Computed values

rhombohedral Ba$_3$Mn$_2$O$_8$ in R$\bar{3}$m, No. 166
functional: r2SCAN
G: 35 GPa
Young's modulus: 91 GPa

tetragonal TiMoRu$_3$Ni$_3$ in P4mm, No. 99
functional: r2SCAN
volume: 13 Å³/atom

orthorhombic Co$_2$Rh$_3$Pt$_2$ in Cmmm, No. 65
functional: r2SCAN
DOS at E$_F$ with SOC: 1.00 per eV per atom
E$_{coh}$ with spin-orbit coupling: 5.04 eV atom⁻¹

tetragonal La$_4$SiBi$_2$ in I$\bar{4}$2d, No. 122
functional: r2SCAN+rVV10
G: 28.6 GPa
Young's modulus: 72.1 GPa
Poisson's ratio: 0.26
calculated density: 7.35 g/cc
hydrostatic bulk modulus: 49.2 GPa
universal anisotropy index (5G_V/G$_R$ + K$_V$/K$_R$ − 6): 0.37

Ba2NiPtN in P4/mmm
functional: r2SCAN
DOS at E$_F$: 0.31 per eV per atom

cubic Ba$_2$ZrTiO$_6$ in Fm$\bar{3}$m, No. 225, F incorporated on the O sublattice
functional: r2SCAN with HSE06 band edges
remark: further charges may be stable
unpaired-spin count for q = +1: 0.00
unpaired-spin count for q = 0: 1

scheelite-type TbCrO$_4$
functional: r2SCAN+U
m$_h$ (∥ ab): 3.5 mₑ
effective mass of holes in the c direction: 42 mₑ

CeCo4B4-type YRh$_4$B$_4$
functional: r2SCAN
Drude plasma frequency in the a direction: 4.1 eV
plasma frequency ω$_p$ along c: 3.2 eV

monoclinic TlCdZnCl$_5$ in C2/c, No. 15
functional: r2SCAN+rVV10
ΔE$_{hull}$: 26 meV per atom
cohesive energy: 2.86 eV atom⁻¹
calculated density: 4.34 g/cc
ΔH$_f$ (incl. SOC): -1.346 eV atom⁻¹

orthorhombic PtP$_2$ in Pnnm, No. 58, T = 300 K
functional: r2SCAN
κ$_L$ along a in a single 100 nm grain: 20 W/(m·K)
grain-interior phonon thermal conductivity parallel to b at 100 nm grain size: 22 W/(m·K)
phonon thermal conductivity in the c direction inside one 100 nm grain: 31 W/(m·K)

Hf2Ni4AlSi3 in P-4m2
functional: r2SCAN
N_5d(E$_F$) of Hf in states/(eV·Hf atom): 0.69
N_3d(E$_F$) of Ni in states/(eV·Ni atom): 0.52
N_3p(E$_F$) of Al in states/(eV·Al atom): 0.17
N_3p(E$_F$) of Si in states/(eV·Si atom): 0.26

NiSb(10$\bar{1}$0)/BeO(10$\bar{1}$0)
functional: r2SCAN+rVV10
shortest interatomic distance across the interface: 2.79 Å
interfacial dipole: 0.08 eV

tetragonal Pd$_2$AuAl$_2$ in P4/mbm, No. 127
functional: r2SCAN
reflectance at a wavelength of 450 nm: 53 %
reflectance at a wavelength of 550 nm: 50 %
reflectance at a wavelength of 633 nm: 43 %
reflectance at a wavelength of 650 nm: 42 %

Mg3Si2 in C2/c
functional: r2SCAN
reflectance at a wavelength of 450 nm: 65 %
reflectance at a wavelength of 550 nm: 61 %
reflectance at a wavelength of 633 nm: 56 %
reflectance at a wavelength of 650 nm: 55 %

CsCeSiS4 in Pnma
functional: r2SCAN+rVV10
local magnetic moment on Ce: 0.99 Bohr magnetons

trigonal RbTlNiBr$_6$ in P312, No. 149
functional: r2SCAN+U+rVV10
local magnetic moment on Ni: 1.65 Bohr magnetons
local magnetic moment on Br: 0.04 Bohr magnetons